Calculated properties

Crystal  Space group  Theory  Remark  Total magnetic moment [μB/formula unit]
sphalerite (ZnS)  -  DFT-r2SCAN  -  0.00
Cs3Pt6Ge4Si2  Fmmm, no. 69  DFT-r2SCAN  -  0.00
FeBr2  P4_2/mnm, no. 136  WC  not the ground state  4.00
Fe3IrPt3Ni5  Pmmm, no. 47  DFT-r2SCAN  another spin order may be lower  15.30
Ra2BaWO6  Fm-3m, no. 225  r²SCANh  -  0.00
CoCu3  P4/nmm, no. 129  DFT-PBEsol  another spin order may be lower  1.49
Cr2Rh5  C2/c  DFT-r2SCAN  -  0.00
Ca3SnTe4  R-3m, no. 166  DFT-r2SCAN  -  0.00
Lu2SeS2  R-3m, no. 166  rev-vdW-DF2  -  0.00
V2O5  P4/n, no. 85  r²SCAN+U  -  0.00
MoReS3Se  P3m1  r²SCAN+rVV10  another spin order may be lower  0.83
YCd2Ga  Pmma, no. 51  DFT-r2SCAN  -  0.00
A-site-ordered perovskite LaCu3Fe4O12  -  DFT-r2SCAN  -  14.0
BaPrAlO4  Cmcm, no. 63  DFT-HSE06  another spin order may be lower  2.00
Sc3IrC4  Immm  DFT-r2SCAN  -  0.00
YCoF6  R-3, no. 148  HLE17  another spin order may be lower  4.0
Hf6Nb2VIn3  Cmmm, no. 65  DFT-HSE06  another spin order may be lower  2.30
SrCaY2Co2Ru2Si4  P4mm, no. 99  DFT-r2SCAN  the magnetic order is undecided  1.72
CuInZrSe2S  P-3m1, no. 164  r²SCAN+rVV10  -  0.00
CaMn2F10  C2  DFT-HSE06  -  0.00
LaAuCdAs2  P2/m, no. 10  r²SCAN+rVV10  -  0.00
SrCeZn4  Imm2, no. 44  DFT-r2SCAN  -  1.3
MnFeCd  Pnma  N12  another spin order may be lower  5.26
Sc2WO5  Pbca, no. 61  DFT-r2SCAN  -  0.00
Sr3ScCoO6  R-3c  PBE+U  -  0.00
ScHf2NbC3N  Pmma, no. 51  DFT-r2SCAN  -  0.00
Ac2CoMoO6  P-1, no. 2  r²SCAN+U  -  0.00
BaNpCl6  R-3  r²SCAN+U  -  3.00
VWO4  C2/m, no. 12  DFT-r2SCAN  -  2.00
Ba2CdTeO6  I4/m, no. 87  r²SCAN+rVV10  -  0.00
pyrochlore Nd2Pt2O7  -  r²SCAN+rVV10  4f moments left out  0.00
FeSb2O4  P4_2/mbc, no. 135  r²SCAN+U  -  0.00